Mn5KO10 in P21/c, monoclinic by r²SCAN+U (remark: the magnetic order is undecided) -> net magnetization 1.00 Bohr magnetons per atom
TlClO3 in R3m by DFT-HSE06 -> net magnetization 0.00 Bohr magnetons per atom
NiLaNH in P42/mmc, tetragonal by DFT-r2SCAN -> net magnetization 0.00 Bohr magnetons per atom
RbBaP in F-43m by r²SCAN+rVV10 -> net magnetization 0.00 Bohr magnetons per atom
manganosite (MnO), (110) surface, d_slab = 9.4 Å by PW91 (remark: not the ground state) -> net magnetization 2.36 Bohr magnetons per atom
Ta2NiBa3O9 in P-3m1, trigonal by DFT-r2SCAN -> net magnetization 0.00 Bohr magnetons per atom
InGdF6 in R-3, rhombohedral by DFT-r2SCAN -> net magnetization 0.88 Bohr magnetons per atom
AcCs3F6 in R3, rhombohedral by DFT-r2SCAN -> net magnetization 0.00 Bohr magnetons per atom
Ir2V in Pnma, orthorhombic by DFT-r2SCAN -> net magnetization 0.00 Bohr magnetons per atom
Zn2Mn3O8 in C2/m by DFT-PBE -> net magnetization 0.00 Bohr magnetons per atom
Ti3LiK2As4 in C222, orthorhombic by DFT-r2SCAN (remark: the magnetic order is undecided) -> net magnetization 0.30 Bohr magnetons per atom
WVP2 in P63/mmc, hexagonal by DFT-r2SCAN -> net magnetization 0.00 Bohr magnetons per atom